Simulation summary

Mg<sub>2</sub>In<sub>2</sub>Se<sub>5</sub> (P-3m1) | DD-r2SCANH with spin-orbit coupling | calculated bandgap energy: 1.76 eV